DFT results

Calculations on CsHo<sub>2</sub>Ag<sub>3</sub>Te<sub>5</sub> (Cmcm, No. 63) (at a temperature of 300 K) with r²SCAN+rVV10 yield a cubic forces at classical thermal displacements percent of harmonic of 24, a four phonon percent of heat carrying phonons scattering of 14 and a tunnelling percent of conductivity of 24.

Calculations on Ru<sub>2</sub>Ta<sub>2</sub>C<sub>3</sub> (C2/m, No. 12) (lattice fixed to that of Cr<sub>2</sub>Ta<sub>2</sub>C<sub>3</sub>) with r2SCAN yield a mean distance to the nearest neighbour of 2.031 Å and a mean distance from the Ru site to its 4 nearest neighbours of 2.006 Å.

Calculations on C substituting for Si in Cu2ZnSiSe4 (Pmn21) (1 in 4) with DSH yield a calculated widest gap near the Fermi level of 1.815 eV and a calculated gap between filled and empty levels of 1.815 eV. Experiment gives undoped Cu2ZnSiSe4 (orthorhombic, wurtzite-derived, Pmn21) a band gap of 2.2 eV.

With r²SCAN+rVV10, we obtain for C7H4BrN3O2 (P21/c) a field gradient Vzz (Br) of 77.9 ×10²¹ V/m², a field gradient's asymmetry (Br) of 0.07, a quadrupole coupling size (Br) of 581 MHz and a highest NQR line (Br) of 291 MHz.

With r2SCAN, we obtain for Sc<sub>3</sub>Hf<sub>2</sub>Cu<sub>3</sub> (Immm, No. 71) a calculated band gap of 0.00 eV.

Calculations on Y<sub>2</sub>Rh<sub>3</sub>Ga<sub>5</sub> (Ibam, No. 72) with r2SCAN yield a resistivity times mean free path along worst axis of 35.6 ×10⁻¹⁶ Ω m².

With optB86b-vdW, we obtain for Ru2RhPt (P2/m) a volume of 14.0 Å³ per atom.

With RPA@r²SCAN, we obtain for Al<sub>2</sub>H<sub>5</sub>F (C2, No. 5) a formation energy of -0.69 eV per atom.

Calculations on Ti2Mn4Al3 (P-3m1) with r2SCAN yield a volume of 14.2 Å³ per atom.

Calculations on YScMg<sub>14</sub> (P4/mmm, No. 123) with r2SCAN yield a field gradient Vzz (Y) of 0.65 ×10²¹ V/m², a field gradient's asymmetry (Y) of 0.00, a field gradient Vzz (Sc) of -0.19 ×10²¹ V/m², a field gradient's asymmetry (Sc) of 0.00, a quadrupole coupling size (Sc) of 1.01 MHz and a highest NQR line (Sc) of 0.216 MHz.

Calculations on a (10-11)-oriented surface of PdAu<sub>2</sub> (R-3m, No. 166) (3.7 Å thick film) with SG4 yield a work function of 4.99 eV.

Calculations on C<sub>11</sub>H<sub>16</sub>N<sub>6</sub>O<sub>6</sub> (P-1, No. 2) with r²SCAN + SOC yield a valence spin splitting of 0.00 meV, a valence spin splitting coefficient α of 0.00 eV Å, a conduction spin splitting of 0.00 meV and a conduction spin splitting coefficient α of 0.00 eV Å.

With HSE06, we obtain for Ra<sub>2</sub>LuMoO<sub>6</sub> (Immm, No. 71) a sizes of the largest moments within atomic spheres (Mo) of 0.53 μB.

Calculations on C<sub>9</sub>H<sub>10</sub>N<sub>4</sub>O<sub>3</sub> (P-1, No. 2) with r²SCAN+rVV10 yield an electrons per atom (filled shells, C 2p) of 2.4, a band centre from the valence band top (filled shells, C 2p) of -5.53 eV, an electrons per atom (filled shells, H 1s) of 0.6, a band centre from the valence band top (filled shells, H 1s) of -5.45 eV, an electrons per atom (filled shells, O 2p) of 4.3 and a band centre from the valence band top (filled shells, O 2p) of -4.09 eV.

With r²SCAN+rVV10, we obtain for a PtIn<sub>2</sub> (111)/AlSb (111)B stack, coincidence cell 2 a shortest distance across of 2.56 Å and an interface dipole of -1.31 eV.

Calculations on molybdenum mononitride (P6<sub>3</sub>/mmc, No. 194) (+0.5% [0001] uniaxial strain) with HSE06 yield a lowest optical phonon at the zone centre (negative if imaginary) of 120.9 cm⁻¹.